Simulation summary

crystal & space group & functional & remark & result \\
\hline
Al2 Fe3 Mn1 & Cmmm & DFT-r2SCAN & - & total spin moment 10.3 μB/formula unit \\
tungsten telluride & Pnma & r2SCAN+rVV10 & - & M_tot per f.u. 0.00 μB \\
B8 N8 O6 Ti3 & P-3 & DFT-r2SCAN & - & total spin moment per formula unit 0.00 μB \\
Cd2 S4 Sn1 & I-4 & HSE06+D3 & - & magnetic moment 0.00 μB/formula unit \\
sodium bismuthate(V) & P-1 & r2SCAN+rVV10 & - & net moment per formula unit 0.00 μB \\
praseodymium cobalt oxide & Pnma & r2SCAN+U & 4f moments left out & total magnetic moment 2.0 μB per formula unit \\
Fe2CoRhIr2 & P-3m1 & DFT-r2SCAN & - & magnetic moment 11.93 μB/formula unit \\
Pb1 Te27 Zn26 & F-43m & r2SCAN+rVV10 & - & magnetic moment 0.00 μB per formula unit \\
Hf6PtSb2 & P-62m & DFT-r2SCAN & - & net moment 0.00 μB/formula unit \\
B1 P4 Rb1 Si3 & P21/m & vdW-DF-cx & - & total magnetic moment per formula unit 0.00 μB \\
Hf1 Mg1 N2 & I41/amd & DFT-r2SCAN & - & magnetic moment per formula unit 0.00 μB \\
SbN & Pca21 & SCAN & - & total magnetic moment 0.00 μB/formula unit \\
ZrPt5Si & P4/mmm & DFT-r2SCAN & - & magnetic moment 0.00 μB per formula unit \\
Li4Ni2GaGe2 & P3m1 & DFT-r2SCAN & - & magnetic moment per formula unit 0.00 μB \\
CsCl-type YbPd & - & DFT-r2SCAN & the magnetic order is undecided & magnetic moment per formula unit 0.00 μB \\
Cu3 Fe1 Mg2 & R-3m & DFT-PBEsol & not the ground state & total spin moment 2.36 μB per formula unit \\
CdFeBr4 & C2/m & DFT-HSE06 & another spin order may be lower & total magnetization 4.00 μB per formula unit \\
Ag1 Li1 Mg3 Pd2 Sn3 & P3m1 & r2SCAN+rVV10 & - & total spin moment per formula unit 0.00 μB \\
half-Heusler HfRhSb & F-43m & optB86b-vdW & - & total magnetic moment per formula unit 0.00 μB \\
Ge2 Mn2 U1 & I4/mmm & DFT-r2SCAN & - & total spin moment per formula unit 0.00 μB \\
As2 Cd1 Zn2 & P42/nmc & DFT-r2SCAN & - & magnetic moment 0.00 μB/formula unit \\
NiAs-type chromium(II) telluride & P63/mmc & DFT-PBE & - & M_tot per f.u. 3.84 μB \\
ScTiGa & P63/mmc & DFT-PBE & - & net moment 0.00 μB/formula unit \\
Fe1 P1 S4 & C2/m & DFT (LDA) & other calculations of this phase find no net moment & total spin moment 0.98 μB per formula unit \\
Mg1 Mn2 O3 & C2/m & PBEsol+SOC & - & total spin moment 0.00 μB per formula unit \\
Li2 Mg2 Se3 & R-3m & HSE06+D3 & - & total spin moment 0.00 μB/formula unit \\
B3 Nb1 W5 & Ima2 & r2SCAN+rVV10 & - & total spin moment 0.00 μB/formula unit \\
Na2Pt3Pb5 & Cmc21 & DFT-r2SCAN & - & magnetic moment per formula unit 0.00 μB \\
Ba3 Fe2 O9 Te1 & P-3m1 & r2SCAN+U & - & total magnetization 0.00 μB per formula unit \\
K3 S8 Sc3 U1 & R-3m & r2SCAN+rVV10 & - & M_tot per f.u. 0.00 μB \\
MnCo & R-3m & DFT-PBE & doubtful; other calculations of this phase find no net moment & magnetic moment 0.68 μB per formula unit \\
F2 Rb1 & Pa-3 & DFT-r2SCAN & the magnetic order is undecided & magnetic moment 1.00 μB per formula unit \\